Simulation summary

* PdSb2F12 [P-1], electrons: HSE06 with spin–orbit coupling (remark: The electrons are so heavy that they may hop rather than move in bands, which the calculation assumes) Seebeck coefficient S at T = 600 K and doping concentration 1e+18 cm⁻³ -782 μV/K, Seebeck coefficient S at T = 600 K and doping concentration 1e+19 cm⁻³ -583 μV/K, Seebeck coefficient S at T = 600 K and doping concentration 1e+20 cm⁻³ -384 μV/K, Seebeck coefficient S at T = 600 K and doping concentration 1e+21 cm⁻³ -179 μV/K
* La3 Mg1 Ni3 [Cmcm]: r²SCAN orbital-resolved DOS at E_F for La 5d (eV⁻¹ per La atom) 0.99, orbital-resolved DOS at E_F for La 4f (eV⁻¹ per La atom) 0.095, orbital-resolved DOS at E_F for Ni 3d (eV⁻¹ per Ni atom) 0.48
* N1 Ta1 Ti3 [Pm-3m]: r²SCAN density 7.79 g/cc, ΔE vs. competing phases 77 meV/atom, cohesive energy 6.16 eV/atom, total density of states (TDOS) at E_F 0.52 per eV per atom
* S6 Sc1 Tl3 Y2 [C2/m]: r2SCAN+rVV10 average QTAIM atomic volume of Tl 28.7 Å³, average QTAIM atomic volume of Y 14.4 Å³, average QTAIM atomic volume of Sc 10.4 Å³, average QTAIM atomic volume of S 28.7 Å³
* Lu3Ga5O12 garnet, F replacing O (F_{O}), at the allowed chemical potentials that minimize its formation energy: r2SCAN with HSE06 band edges (remark: further charges may be stable) ΔH_f (E_F = E_VBM + E_g/2) -0.12 eV
* Au3InBi [P21/m]: r²SCAN (ρλ)_max (worst transport axis) 15.6 ×10⁻¹⁶ Ω m²
* Ag8 Ga3 In2 [P2/m]: r²SCAN main component V_zz of the EFG tensor at In -7.51 ×10²¹ V/m², EFG asymmetry (In) 0.44, magnitude of the In quadrupole coupling constant 140 MHz, highest zero-field quadrupole resonance frequency of the In nuclei 23.0 MHz
* Bi2MnS4 [C2/m], at 300 K: r²SCAN upper cut-off frequency enclosing 50% of the integrated spectral thermal conductivity κ(ω) for 100 nm grains 38 cm^-1, upper cut-off frequency enclosing 90% of the integrated spectral thermal conductivity κ(ω) for 100 nm grains 153 cm^-1
* Co2 Pd1 Pt1 [P4/nmm], (100) surface plane, 4.0 Å thin film: GAM magnetic moment per atom 1.2 μB per atom
* Ag1 Cd1 O8 S2 [C2/m]: r²SCAN E_above_hull 12 meV/atom, cohesive energy 3.98 eV/atom, density 4.29 g/cc
* Ga2 Ir3 Ti2 [R-3m]: r²SCAN wavelength at the reflectance minimum 520 nm, R at the reflectance dip 46 %
* Ba1 Bi2 Ni2 [C2/m]: r²SCAN average interband dielectric loss factor ε″ over the 800–2500 nm band 24
* ordered Mg0.75Cd0.25Sb2 [C222], temperature: 300: r2SCAN+rVV10 lattice thermal conductivity along the c axis at 300 K (BTE, r2SCAN) 2.61 W/(m K)
* ZnSe [R3m], electrons: HSE06 with spin–orbit coupling Seebeck coefficient S at T = 300 K and doping concentration 1e+18 cm⁻³ -242 μV/K, Seebeck coefficient S at T = 300 K and doping concentration 1e+19 cm⁻³ -86 μV/K, Seebeck coefficient S at T = 300 K and doping concentration 1e+20 cm⁻³ -23 μV/K
* Ag1 Br6 Na1 Sb1 [P312]: r2SCAN+rVV10 per-atom electron population of the occupied Ag(4d) states 9.9, centre of gravity of the occupied Ag 4d states with respect to the Fermi energy -2.13 eV, per-atom electron population of the occupied Sb(5s) states 1.7, centre of gravity of the occupied Sb 5s states with respect to the Fermi energy -8.89 eV, per-atom electron population of the occupied Sb(5p) states 2.2, per-atom electron population of the occupied Br(4p) states 5.4
* Cr1 O5 P1 [Pnma]: r2SCAN+U Néel temperature 15 K, mean-field ordering temperature 27 K, asymptotic Curie temperature -16 K, bandwidth of the spin-wave dispersion 14 meV, maximum magnon propagation speed 5.2 km/s, min. magnon speed 3.0 km/s